At the r²SCAN+rVV10 level, Mg2Ga2Se3S2 in P-3m1, #164 shows a volume of the unit cell (9 atoms) of 197.9 Å³.
At the r²SCAN level, Ac3ScO6 in P21/c, #14 shows a cell volume V (Z = 2) of 331.0 Å³ and a volume per atom of 16.55 Å³.
According to r²SCAN, HfAu2 in I4/mmm, #139 has a cell volume V of 110.1 Å³ and a number of atoms in the cell of 6.
At the PBE0 level, Al3PAsSb in P3m1, #156 shows a volume of the unit cell (12 atoms) of 288.0 Å³.
According to r²SCAN, KAlHf2O6 in P4/mmm has a volume of the unit cell of 130.7 Å³ and a number of formula units Z of 1.
At the r²SCAN level, V4N3 in I4/mmm, #139 shows a unit cell volume (Z = 2) of 131.2 Å³.
At the r²SCAN level, GaSi in P-1 shows a conventional cell volume of 1593 Å³, a number of atoms in the cell of 80 and a volume per atom of 19.91 Å³.
At the PET-OMat-S (machine-learned potential) level, HfCrC in P3m1, #156 shows a conventional cell volume (3 atoms) of 38.95 Å³ and a volume per atom of 12.98 Å³.
According to r²SCAN+rVV10, Sn16ICl8F55 in Pm has a cell volume (Z = 1) of 1353 Å³ and a volume per atom of 16.91 Å³.
According to r²SCAN, Sr2Mn2SbAsF2 in P4mm, #99 has a cell volume V (Z = 1) of 165.8 Å³.
According to GGA-PBEsol, PbMgSnS3 in P3m1, #156 has a volume of the conventional unit cell (Z = 1) of 134.4 Å³.
According to r²SCAN, InAl2P3 in Imm2, #44 has a cell volume (Z = 2) of 264.5 Å³.
At the r²SCAN+D3(BJ)-ATM level, ZnCdC2O6 in R-3 shows a unit-cell volume (hexagonal axes, 30 atoms) of 309.0 Å³ and a volume per atom of 10.30 Å³.
According to GGA-PBEsol, SrLa2TiO6 in C2/m, #12 has a cell volume V (Z = 2) of 284.8 Å³.
According to GGA-PBEsol, Na2PdO3 in C2/m, #12 has a conventional cell volume (24 atoms) of 265.0 Å³.
According to r²SCAN, potassium tetrafluorocuprate(II) in I4/mmm, #139 has a conventional cell volume (Z = 2) of 213.5 Å³ and a volume per atom of 15.25 Å³.
At the r²SCANh level, TiZnSb2 in I-42d shows a volume of the unit cell (16 atoms) of 472.8 Å³.
At the GGA-PBEsol level, TlCu3HfSe4 in P-43m, #215 shows a unit-cell volume of 228.8 Å³, a number of formula units Z of 1 and a volume per atom of 25.42 Å³.
According to r²SCAN, MgZr6Zn in Pm-3 has a volume of the unit cell (8 atoms) of 173.0 Å³.
According to PET-OMAD-S (machine-learned potential), ZrTiSi in I4/mmm, #139 has a conventional cell volume (12 atoms) of 206.0 Å³.
According to r²SCAN+U, NiCo2O4 in P21/m has a volume of the conventional unit cell (14 atoms) of 143.9 Å³.
According to r²SCAN, HfZrO3Se in Pmm2, #25 has a unit cell volume (Z = 1) of 96.63 Å³ and a volume per atom of 16.10 Å³.
According to HSE06, Al3PBi2 in P4/mmm, #123 has a cell volume (Z = 1) of 129.0 Å³.
At the r²SCAN level, beta-silver gallium oxide shows a conventional cell volume of 218.1 Å³, a number of atoms in the cell of 16 and a volume per atom of 13.63 Å³.
According to r²SCAN, ScGa3Al2 in P4/mmm, #123 has a volume of the conventional unit cell (Z = 2) of 201.4 Å³.
According to r²SCAN+rVV10, NaGeB3 in Amm2, #38 has a cell volume (20 atoms) of 247.6 Å³.
According to GGA-PBEsol, B4 magnesium selenide has a unit cell volume of 104.6 Å³ and a number of atoms in the cell of 4.
According to PET-OMAD-S (machine-learned potential), MgCdSe2 in Pmc21 has a conventional cell volume of 217.2 Å³ and a number of formula units Z of 2.
According to HSEsol, NaAgBr4 in P21/c has a unit-cell volume of 359.2 Å³ and a number of formula units Z of 2.
At the r²SCAN+rVV10 level, Hf4B2Te3 in R3m, #160 shows a unit cell volume (hexagonal axes, 27 atoms) of 559.2 Å³ and a volume per atom of 20.71 Å³.
At the r²SCAN level, Cu5Ti5Ta4NbO25 in C2/m shows a volume of the conventional unit cell of 2296 Å³, a number of formula units Z of 4 and a volume per atom of 14.35 Å³.
According to r²SCAN, Li2SnSiS4 in I-42m has a unit cell volume of 318.4 Å³, a number of formula units Z of 2 and a volume per atom of 19.90 Å³.